* gamma-Ni₂SiO₄, rhenium incorporated on the silicon sublattice (ReSi), on 1 of 8 sublattice sites: r2SCAN (remark: doubtful: two programs disagree under PBEsol) average distance from the impurity site to the 4 nearest atoms 1.873 Å